DFT results

According to GGA-PBEsol, monoclinic RuPdSi2 in P2_1 has a unit-cell volume of 104.9 Å³ and a number of formula units Z of 2.
At the DFT-LDA level, CaAg3Ga2 in Cmmm shows a unit-cell volume (12 atoms) of 219.8 Å³ and a volume per atom of 18.32 Å³.
According to r²SCAN, cubic ScW2 in Fd-3m has a unit-cell volume of 441.4 Å³ and a number of atoms in the cell of 24.
According to PET-OMat-S (machine-learned potential), tetragonal AlB2N2P in I-4m2 has a unit-cell volume of 113.4 Å³ and a number of atoms in the cell of 12.
At the LAK level, tetragonal MgMnZn2N in P4/mmm (remark: not the ground state; doubtful) shows a unit-cell volume (5 atoms) of 76.08 Å³ and a volume per atom of 15.22 Å³.
According to MACE-MPA-0 (machine-learned potential), LiSb3O8 in P21/c has a unit-cell volume of 553.7 Å³ and a number of formula units Z of 4.
At the r2SCAN+rVV10 level, W in Im-3m shows a unit-cell volume (2 atoms) of 31.78 Å³.
According to r²SCAN, ZrTi3As2 in I4/mmm has a unit-cell volume of 404.2 Å³, a number of formula units Z of 4 and a volume per atom of 16.84 Å³.